According to PBEsol+DMFT, trigonal HfZrNbS<sub>6</sub> [P312] has a coefficient of the T-linear term in the electronic heat capacity of 12.942 mJ/(mol K²). According to r2SCAN+rVV10, amorphous Sn74Zn26 oxide (remark: a learned potential made the glass) has a S<sub>vib</sub>(300 K) of 2.45 k_B per atom and a ZPVE of 66.5 meV atom⁻¹. According to r²SCAN, hexagonal CaYPt<sub>4</sub>Sn<sub>2</sub> [P-6m2] has an energy above hull (E<sub>hull</sub>) of 45 meV atom⁻¹, an E<sub>coh</sub> per atom of 5.38 eV atom⁻¹, a total density of states (TDOS) at E<sub>F</sub> of 0.49 per eV per atom, an unrenormalised electronic heat capacity coefficient of 9.28 mJ/(mol K²), a density of 11.73 g/cm³ and a heat of formation with spin-orbit effects included of -0.914 eV atom⁻¹. According to PET-OMAD-S (machine-learned potential), chalcopyrite copper gallium ditelluride (CuGaTe2) [I-42d] has an average linear thermal expansion coefficient at 300 K of 8.545 ppm/K, a Grüneisen γ(300 K) of 0.921, an isobaric heat capacity at 300 K of 96.64 J/(mol K) and a S_298.15 of 164.04 J/(mol K). Measurements on CuGaTe2 (I-42d) find a linear thermal expansion coefficient of 6.9 10⁻⁶/K. According to r²SCAN, hexagonal Ca<sub>3</sub>PtAl<sub>3</sub>Ge<sub>2</sub> [P-62m] has an energy above hull (E<sub>hull</sub>) of 6 meV atom⁻¹, an E<sub>coh</sub> per atom of 4.19 eV atom⁻¹, a total density of states (TDOS) at E<sub>F</sub> of 0.31 per eV per atom, an unrenormalised electronic heat capacity coefficient of 6.66 mJ/(mol K²), a density of 4.94 g/cm³ and a heat of formation with spin-orbit effects included of -0.802 eV atom⁻¹. According to r²SCAN, CoP3 [Im-3] has an energy above hull (E<sub>hull</sub>) of 0.0 meV atom⁻¹, an E<sub>coh</sub> per atom of 4.23 eV atom⁻¹, a total density of states (TDOS) at E<sub>F</sub> of 0.015 per eV per atom, an unrenormalised electronic heat capacity coefficient of 0.12 mJ/(mol K²) and a density of 4.44 g/cm³. Experimentally, CoP3 (Im-3) has a density of 4.41 g/cm³ (skutterudite, 298 K, X-ray density). At the r2SCAN+rVV10 level, amorphous Sn43Ga37Al13Zn7 oxide (remark: a learned potential made the glass) shows a S<sub>vib</sub>(300 K) of 2.25 k_B per atom and a ZPVE of 71.9 meV atom⁻¹. At the r2SCAN+rVV10 level, rhombohedral Cs<sub>3</sub>In<sub>2</sub>Cl<sub>9</sub> [R-3c] shows a heat capacity at 50 K and constant volume of 161 J/(mol K), a heat capacity at 100 K and constant volume of 256 J/(mol K), a heat capacity at 200 K and constant volume of 318 J/(mol K), a heat capacity at 298 K and constant volume of 333 J/(mol K), a heat capacity at 600 K and constant volume of 346 J/(mol K) and a heat capacity at 1000 K and constant volume of 347 J/(mol K). At the PET-OMAD-S (machine-learned potential) level, AuPd2In [P4/mmm] shows a lowest Γ-point phonon frequency excluding acoustic modes (imaginary reported as negative) of 94.14 1/cm, an average linear thermal expansion coefficient at 300 K of 17.53 ppm/K, a Grüneisen γ(300 K) of 3.284, an isobaric heat capacity at 300 K of 101.84 J/(mol K) and a S_298.15 of 162.24 J/(mol K). According to r²SCAN, tetragonal YRuRhGa<sub>2</sub> [I-4m2] has an energy above hull (E<sub>hull</sub>) of 24 meV atom⁻¹, an E<sub>coh</sub> per atom of 5.00 eV atom⁻¹, a total density of states (TDOS) at E<sub>F</sub> of 0.25 per eV per atom, an unrenormalised electronic heat capacity coefficient of 2.90 mJ/(mol K²) and a density of 8.08 g/cm³. At the r2SCAN+rVV10 level, orthorhombic Cu<sub>2</sub>ZnSnTe<sub>2</sub>Se<sub>2</sub> [Fmm2] shows a heat capacity at 50 K and constant volume of 80.8 J/(mol K), a heat capacity at 100 K and constant volume of 145.6 J/(mol K), a heat capacity at 200 K and constant volume of 183.2 J/(mol K), a heat capacity at 298 K and constant volume of 192.0 J/(mol K), a heat capacity at 600 K and constant volume of 197.6 J/(mol K) and a heat capacity at 1000 K and constant volume of 199.2 J/(mol K). According to PBEsol+DMFT, NiTlSe [C2/m] has a coefficient of the T-linear term in the electronic heat capacity of 2.616 mJ/(mol K²). At the r²SCAN level, antiperovskite Nd<sub>3</sub>InN shows a phonon entropy S<sub>ph</sub>(50 K) of 30.0 J/(mol K), a phonon entropy S<sub>ph</sub>(100 K) of 80.0 J/(mol K), a phonon entropy S<sub>ph</sub>(200 K) of 149.0 J/(mol K), a phonon entropy S<sub>ph</sub>(298 K) of 194.5 J/(mol K), a phonon entropy S<sub>ph</sub>(600 K) of 279.0 J/(mol K) and a phonon entropy S<sub>ph</sub>(1000 K) of 342.0 J/(mol K). According to r²SCAN, tetragonal Ca<sub>2</sub>Ru<sub>7</sub>B<sub>8</sub> [P4<sub>2</sub>/m] has an energy above hull (E<sub>hull</sub>) of 0.0 meV atom⁻¹, an E<sub>coh</sub> per atom of 6.21 eV atom⁻¹, a total density of states (TDOS) at E<sub>F</sub> of 0.29 per eV per atom, an unrenormalised electronic heat capacity coefficient of 11.4 mJ/(mol K²) and a density of 7.06 g/cm³. At the r2SCAN+U level, monoclinic BaCuFeF<sub>7</sub> [Cc] shows a phonon entropy S<sub>ph</sub>(50 K) of 24 J/(mol K), a phonon entropy S<sub>ph</sub>(100 K) of 80 J/(mol K), a phonon entropy S<sub>ph</sub>(200 K) of 185 J/(mol K), a phonon entropy S<sub>ph</sub>(298 K) of 265 J/(mol K), a phonon entropy S<sub>ph</sub>(600 K) of 426 J/(mol K) and a phonon entropy S<sub>ph</sub>(1000 K) of 550 J/(mol K). According to r²SCAN, Ba2ScVO6 [Fm-3m] has a heat capacity at 50 K and constant volume of 37 J/(mol K), a heat capacity at 100 K and constant volume of 94 J/(mol K), a heat capacity at 200 K and constant volume of 169 J/(mol K), a heat capacity at 298 K and constant volume of 204 J/(mol K), a heat capacity at 600 K and constant volume of 236 J/(mol K) and a heat capacity at 1000 K and constant volume of 244 J/(mol K). According to r²SCAN, tetragonal Zr<sub>4</sub>GeSb [P4/mcc] has an energy above hull (E<sub>hull</sub>) of 86 meV atom⁻¹, an E<sub>coh</sub> per atom of 5.58 eV atom⁻¹, a total density of states (TDOS) at E<sub>F</sub> of 0.39 per eV per atom, an unrenormalised electronic heat capacity coefficient of 5.46 mJ/(mol K²), a density of 7.24 g/cm³ and a heat of formation with spin-orbit effects included of -0.715 eV atom⁻¹. According to r2SCAN+rVV10, monoclinic Sc<sub>5</sub>PTe<sub>5</sub> [C2/m] has an energy above hull (E<sub>hull</sub>) of 57 meV atom⁻¹, an E<sub>coh</sub> per atom of 4.84 eV atom⁻¹, a total density of states (TDOS) at E<sub>F</sub> of 0.45 per eV per atom, an unrenormalised electronic heat capacity coefficient of 11.8 mJ/(mol K²), a density of 5.26 g/cm³ and a heat of formation with spin-orbit effects included of -1.457 eV atom⁻¹. According to r²SCAN, tetragonal Y<sub>4</sub>PdAl<sub>3</sub> [P4/mmm] has an energy above hull (E<sub>hull</sub>) of 42 meV atom⁻¹, an E<sub>coh</sub> per atom of 4.47 eV atom⁻¹, a total density of states (TDOS) at E<sub>F</sub> of 0.34 per eV per atom, an unrenormalised electronic heat capacity coefficient of 6.40 mJ/(mol K²) and a density of 4.92 g/cm³. At the r²SCAN level, tetragonal Ti<sub>2</sub>NbBi [P4/mmm] shows an energy above hull (E<sub>hull</sub>) of 55 meV atom⁻¹, an E<sub>coh</sub> per atom of 4.65 eV atom⁻¹, a total density of states (TDOS) at E<sub>F</sub> of 0.70 per eV per atom, an unrenormalised electronic heat capacity coefficient of 6.60 mJ/(mol K²), a density of 8.86 g/cm³ and a heat of formation with spin-orbit effects included of -0.098 eV atom⁻¹. According to PBEsol+DMFT, trigonal TiMo<sub>5</sub> [P-3m1] has a coefficient of the T-linear term in the electronic heat capacity of 8.094 mJ/(mol K²). At the PBEsol+DMFT level, Ru2IrO6 [P-3m1] (-0.8% biaxial strain in the (0001) plane) shows a coefficient of the T-linear term in the electronic heat capacity of 10.665 mJ/(mol K²). According to GGA-PBEsol, B1 lanthanum monoselenide (LaSe) has an average linear thermal expansion coefficient at 300 K of 10.72 ppm/K, a Grüneisen γ(300 K) of 1.682, an isobaric heat capacity at 300 K of 49.86 J/(mol K) and a S_298.15 of 79.78 J/(mol K). As measured, it has a heat capacity of 11.757 cal/(mol K) (298 K) and a standard entropy of 19.4 cal/(mol K) (298 K). At the r²SCAN level, La4N2Se2S [C2/m] shows a heat capacity at 50 K and constant volume of 74.7 J/(mol K), a heat capacity at 100 K and constant volume of 137.7 J/(mol K), a heat capacity at 200 K and constant volume of 185.4 J/(mol K), a heat capacity at 298 K and constant volume of 203.4 J/(mol K), a heat capacity at 600 K and constant volume of 218.7 J/(mol K) and a heat capacity at 1000 K and constant volume of 222.3 J/(mol K).